Computed values

cubic Sb [I-43m, cubic] by derived from diffusion Monte Carlo on cohesion (with LDA's fixed nodes) and from the RPA on formation and cohesion (on r2SCAN's orbitals) → cohesive-energy deficit in the random-phase approximation (RPA) -0.09 eV per atom
rhombohedral LiAlC2O6 [R-3, rhombohedral] by derived from diffusion Monte Carlo on cohesion (with LDA's fixed nodes) and from the RPA on formation and cohesion (on r2SCAN's orbitals) → cohesive-energy deficit in the random-phase approximation (RPA) 0.32 eV per atom
triclinic Sr2Te3 [P-1, triclinic] by derived from diffusion Monte Carlo on cohesion (with LDA's fixed nodes) and from the RPA on formation and cohesion (on r2SCAN's orbitals) → cohesive-energy deficit in the random-phase approximation (RPA) 0.23 eV per atom
orthorhombic MgSr2BaO4 [Cmmm, orthorhombic] by derived from diffusion Monte Carlo on cohesion (with LDA's fixed nodes) and from the RPA on formation and cohesion (on r2SCAN's orbitals) → cohesive-energy deficit in the random-phase approximation (RPA) 0.13 eV per atom